DFT results

Crystal	Symmetry	Functional	Remark	Energy of mixing from LaP and ScP in the Fm-3m structure [meV/atom]
La₃ScP₄	Pm3̄m	WC	doubtful: it includes the strain energy of another functional's geometry	126.8